Calculated properties

Calculations on Ta6VRu intermetallic in I4/mmm with PBEsol+DMFT yield a Sommerfeld coefficient γ of 22.176 mJ/(mol K²). With PBEsol+DMFT, we obtain for a (0001) slab of Co4Ni3 intermetallic in P6_3/m (4.0-Å-thick slab) a Sommerfeld coefficient γ of 210.28 mJ/(mol K²).